Computed values

According to GGA-PBE, SiC (Pbam, orthorhombic) has a volume of the conventional unit cell of 171.4 Å³, a number of atoms in the cell of 16 and a volume per atom of 10.71 Å³. At the r²SCAN level, Al3AsSb2 (Imm2, orthorhombic) shows a volume of the conventional unit cell (12 atoms) of 325.4 Å³. At the vdW-DF-cx level, β-As2Te3 (R-3m, rhombohedral) shows a volume of the conventional unit cell (hexagonal axes) of 411.0 Å³ and a number of atoms in the cell of 15. According to r²SCAN, the cesium lithium scandium fluoride Cs2LiScF6 (Fm-3m, cubic) has a volume of the conventional unit cell (Z = 4) of 645.6 Å³. At the MACE-MPA-0 (machine-learned potential) level, YNi2B2C (I4/mmm, tetragonal) shows a volume of the conventional unit cell of 130.1 Å³ and a number of atoms in the cell of 12. According to GGA-PBEsol, TiMoN2 (P-6m2) has a volume of the conventional unit cell (4 atoms) of 38.63 Å³ and a volume per atom of 9.659 Å³. According to r2SCAN+rVV10, Cs2CdPH (P21/m) has a volume of the conventional unit cell of 318.8 Å³ and a number of atoms in the cell of 10. According to r2SCAN+U, the calcium lead copper fluoride Ca8PbCu7F32 (P2, monoclinic) has a volume of the conventional unit cell of 620.6 Å³, a number of formula units Z of 1 and a volume per atom of 12.93 Å³. According to r2SCAN+U, Ni2FeSbO6 (R3) has a volume of the conventional unit cell (hexagonal axes) of 316.2 Å³ and a number of atoms in the cell of 30. At the r²SCAN level, the lanthanum titanium aluminum oxide LaTiAl2O6 (P4/mmm, tetragonal) shows a volume of the conventional unit cell of 100.6 Å³ and a number of atoms in the cell of 10. According to MACE-MPA-0+D3(BJ) (machine-learned potential), CsRbI2O6 (Pm, monoclinic) has a volume of the conventional unit cell of 198.8 Å³ and a number of formula units Z of 1. At the GFN1-xTB (tight binding) level, ordered Ga0.5Al0.5P (R3m, rhombohedral) shows a volume of the conventional unit cell (hexagonal axes, 12 atoms) of 262.9 Å³. At the r²SCAN level, intermetallic CaHf2Pt2 (I4/mmm, tetragonal) shows a volume of the conventional unit cell of 226.1 Å³, a number of atoms in the cell of 10 and a volume per atom of 22.61 Å³. According to GGA-PBEsol, intermetallic RhNi2Cu2 (I4/mmm, tetragonal) has a volume of the conventional unit cell of 114.8 Å³ and a number of atoms in the cell of 10. According to r²SCAN, Ag2Ga2Se3S (C2, monoclinic) has a volume of the conventional unit cell of 382.2 Å³ and a number of formula units Z of 2. At the r²SCAN level, the zirconium gold hydride Zr3AuH2 (P4_2/mmc, tetragonal) shows a volume of the conventional unit cell (12 atoms) of 180.0 Å³ and a volume per atom of 15.00 Å³. At the r²SCAN level, the lanthanum copper phosphide LaCu3P2 (C2/m, monoclinic) shows a volume of the conventional unit cell of 394.1 Å³ and a number of atoms in the cell of 24. According to optPBE-vdW, Ca2MgNSb (P4/mmm) has a volume of the conventional unit cell of 105.1 Å³ and a number of atoms in the cell of 5. According to HSE, InAl3P4 (Pmm2) has a volume of the conventional unit cell of 173.0 Å³, a number of formula units Z of 1 and a volume per atom of 21.62 Å³. According to GGA-PBEsol, the strontium tin nitride SrSnN2 (I-42d, tetragonal) has a volume of the conventional unit cell of 267.4 Å³, a number of atoms in the cell of 16 and a volume per atom of 16.71 Å³. At the PBE+D3(BJ) level, ZrSSe (P3m1, trigonal) shows a volume of the conventional unit cell (3 atoms) of 69.23 Å³. At the GGA-PBEsol level, rock-salt TbSe shows a volume of the conventional unit cell (8 atoms) of 189.1 Å³ and a volume per atom of 23.63 Å³. According to r²SCAN, Ba2TaO5 (P-1) has a volume of the conventional unit cell of 1248 Å³, a number of formula units Z of 10 and a volume per atom of 15.60 Å³. According to HSE, the yttrium titanium tin germanide Y4Ti4Sn3Ge (I4mm, tetragonal) (remark: doubtful) has a volume of the conventional unit cell (24 atoms) of 559.0 Å³ and a volume per atom of 23.29 Å³.